DFT results

A sulfur vacancy (VS) in BiSbS<sub>3</sub> (No. 62) (Wyckoff 4c, x = 0.32, y = 0.25, z = 0.21, in the chemical potential limit that most favors the defect) was studied in r²SCAN+rVV10 with HSE06 band edges (remark: further charges may be stable), where its formation energy with Fermi level at valence band top (charge +2) equals -1.00 eV, its formation energy with Fermi level at valence band top (charge +1) equals 0.32 eV and its formation energy with Fermi level at valence band top (charge 0) equals 1.17 eV.

Within r²SCAN+rVV10, a cubic Ag(111)/trigonal AlAsO<sub>4</sub>(0001) stack (remark: this method failed a lab check: work of separation) is found to have a work of separation of 0.656 J/m².

MoW<sub>3</sub> (No. 123) was studied in r2SCAN (remark: metallic, and in good metals electrons carry most of the heat), where its electronic thermal conductivity by Wiedemann Franz at 300 K equals 130 W/(m K), its bulk over shear modulus equals 2.05, its longitudinal sound speed equals 5.48 km/s, its transverse sound speed equals 2.98 km/s, its mean sound speed equals 3.32 km/s, its Debye temperature equals 394 K and its minimum lattice thermal conductivity equals 1.0 W/(m K).

cubic Ge(100)/cubic ErNiSb(100) was studied in r²SCAN+rVV10 with HSE06 band edges (remark: 4f levels left out), where its valence offset (film less substrate) equals 0.16 eV and its conduction offset (film less substrate) equals 0.44 eV.

Within r2SCAN, Ag2PbI4 (C2/m) is found to have a lowest optical phonon at the zone centre (negative if imaginary) of 15.29 cm⁻¹, a mean electronic relative permittivity of 5.232 and a long-wavelength refractive index (mean over directions) of 2.287.

LiGe<sub>2</sub>N<sub>3</sub> (No. 36) was studied in AFQMC on cohesion (against r²SCAN), where its correction by AFQMC to the cohesive energy equals 0.11 eV per atom.

Within r2SCAN, Na3InCr2Se6 (C2/m) is found to have an energy above hull of 13 meV/atom, a cohesive energy of 3.38 eV/atom and a density of 4.82 g/cm³.

AgCo(SO4)2 (P-1) was studied in r²SCAN+U, where its mean spins with what they induce (Co) equals 4 μB.